Calculated properties

We ran r²SCAN with HSE06 band edges on K(Ba) in double perovskite Ba2TmNbO6 and found that its unpaired electrons (charge +1) is 0.00, its unpaired electrons (charge 0) is 1 and its unpaired electrons (charge -1) is 0.00.

We ran r²SCAN+rVV10 on Bi2Sn4Se7 (bismuth tin selenide) (C2/m, monoclinic) and found that its rms displacement along one axis at 0 K (Bi) is 0.039 Å, its rms displacement along one axis at 0 K (Sn) is 0.046 Å and its rms displacement along one axis at 0 K (Se) is 0.050 Å.

We ran GGA-PBEsol on CoSi2Al6 (P-62m, hexagonal) and found that its formation energy is -0.2 eV/atom.

We ran GGA-PBEsol on C15 ZrNi2 and found that its density of states within about 0.2 eV of the Fermi level is 1.040 states/eV per atom and its Drude plasma energy (mean over directions) is 3.802 eV.

We ran r²SCAN on neutral V(Ti) in CaMg2Ti2O7 (calcium magnesium titanium oxide) (Imm2, orthorhombic) (24 atoms per supercell) and found that its net spin moment of the cell is 4 μB and its largest spin moment on one atom is 0.867 μB.

When B14As3P11 (R3m, rhombohedral) is calculated with r²SCAN+rVV10, the shear modulus is 165 GPa and the Young's modulus is 372 GPa.

When Sc4ON (Imma) is calculated with r²SCAN, the elastic constant (C11) is 222 GPa, the elastic constant (C12) is 33.0 GPa, the elastic constant (C13) is 87.3 GPa, the elastic constant (C22) is 205 GPa, the elastic constant (C23) is 90.6 GPa and the elastic constant (C33) is 156 GPa.

When neutral V(N) (next to 1 Al and 3 Ga) in GaAl3N3As (P3m1, trigonal) (32-atom host supercell, chemical potentials taken from the elemental phases) is calculated with r²SCAN, the formation energy is 3.7 eV.